DFT-HSE06 predicts that Rb2MoO4 [C2/m] has a calculated minimum direct band gap of 6.10 eV and a calculated band gap with SOC of 5.97 eV.
r2SCAN+rVV10 predicts that AlSiSe3 [P-31m] has a calculated minimum direct band gap of 2.57 eV.
DFT-HSE06 predicts that Cu2 F10 Na4 Ni1 [P2_1] has a calculated minimum direct band gap of 3.80 eV.
r2SCAN+rVV10 gives Rb4PdP2Se8 [P-1] a calculated minimum direct band gap of 1.54 eV.
r2SCAN+rVV10 gives RbSrSb [Pnma] a calculated minimum direct band gap of 1.86 eV and a calculated band gap with SOC of 1.77 eV.
DFT-HSE06 predicts that Ce1 F6 Pd1 [P-31c] has a calculated minimum direct band gap of 2.90 eV.
DFT-HSE06 gives H10 N3 O2 P1 S1 [P-1] a calculated minimum direct band gap of 5.42 eV and a calculated band gap with SOC of 5.35 eV.
r2SCAN+rVV10 gives Fe3 Fr2 S4 [Ibam] a calculated minimum direct band gap of 0.60 eV and a calculated band gap with SOC of 0.53 eV.
DFT-HSE06 predicts that Cs4 F6 Rb1 [R-3c] has a calculated minimum direct band gap of 0.33 eV.
DFT-HSE06 predicts that Li1 Lu1 P2 Zn1 [P3m1] has a calculated minimum direct band gap of 2.37 eV, a ρ of 5.72 g cm⁻³ and an energy relative to competing phases of 36 meV atom⁻¹.
r2SCAN+rVV10 predicts that Ba1 Cl6 Rb1 Y1 [P-31c] has a calculated minimum direct band gap of 5.80 eV.
DFT-HSE06 predicts that Hg3Cl2 [Fdd2] has a calculated minimum direct band gap of 2.36 eV.
DFT-HSE06 predicts that Ag2 F7 Fe1 Zn1 [Imma] has a calculated minimum direct band gap of 2.93 eV.
DFT-HSE06 predicts that Bi1 I1 O3 Te1 [P2_1/c] has a calculated minimum direct band gap of 3.38 eV, a calculated band gap with SOC of 2.83 eV and a calculated SOC-corrected minimum direct gap of 2.88 eV.
DFT-HSE06 gives Mg2 O5 Te1 [C2/c] a calculated minimum direct band gap of 4.56 eV.
DFT-HSE06 predicts that Ba3 Sb3 Sr2 [P6_3/mcm] has a calculated minimum direct band gap of 0.53 eV and a calculated band gap with SOC of 0.48 eV.
DFT-HSE06 predicts that Cu2 Eu1 F2 Se2 Sr1 [P4mm] has a calculated minimum direct band gap of 2.17 eV.
DFT-HSE06 gives Ag1 In1 Mg2 Se4 [Cm] a calculated minimum direct band gap of 1.16 eV and a calculated band gap with SOC of 1.16 eV.
DFT-HSE06 predicts that Hf1 La3 S8 Tl3 [R-3m] has a calculated minimum direct band gap of 1.93 eV, a calculated band gap with SOC of 1.90 eV and a calculated SOC-corrected minimum direct gap of 1.90 eV.
TASK gives α-Li2O (r2SCAN-optimized structure) a calculated minimum direct band gap of 7.77 eV.
DFT-HSE06 predicts that F6 Rb1 Sr1 Zn1 [Imma] has a calculated minimum direct band gap of 1.98 eV.
r2SCAN+rVV10 gives Br1 I3 Np1 [Cmcm] a calculated minimum direct band gap of 0.99 eV.
DFT-HSE06 gives C14H18ClN3O4 [P-1] a calculated minimum direct band gap of 3.11 eV and a calculated band gap with SOC of 3.11 eV.
DFT-HSE06 predicts that Bi2O2S [P-3m1] has a calculated minimum direct band gap of 2.83 eV, a calculated band gap with SOC of 1.83 eV and a calculated SOC-corrected minimum direct gap of 1.92 eV.
DFT-HSE06 gives Na2 S6 Sn2 U1 [C2/m] a calculated minimum direct band gap of 1.37 eV, a calculated band gap with SOC of 1.10 eV and a calculated SOC-corrected minimum direct gap of 1.10 eV.
DFT-r2SCAN gives K2PdF5 [P4/mmm] a calculated minimum direct band gap of 1.12 eV.
DFT-HSE06 gives ZnFeSi2O6 [C2/c] a calculated minimum direct band gap of 2.98 eV.
DFT-HSE06 gives Ca1 Cu3 Mn2 O12 Ru2 [C2/m] a calculated minimum direct band gap of 0.39 eV.
DFT-HSE06 gives FeAsP [P2/m] a calculated minimum direct band gap of 1.73 eV and a calculated band gap with SOC of 1.18 eV.
DFT-HSE06 predicts that BaAl2ON2 [Pca21] has a calculated minimum direct band gap of 2.59 eV.
DFT-r2SCAN predicts that O12 S1 Si2 Ta2 [Cc] has a calculated minimum direct band gap of 4.46 eV and a calculated band gap with SOC of 4.31 eV.
DFT-HSE06 predicts that Ca1 Cl4 Cs1 Cu1 [P2_1/m] has a calculated minimum direct band gap of 4.63 eV and a calculated band gap with SOC of 4.52 eV.